[r²SCAN+rVV10] Ni₂Te₄I [R3̄m]: unit-cell volume (hexagonal axes) = 513.2 Å³, number of formula units Z = 3, volume per atom = 24.44 Å³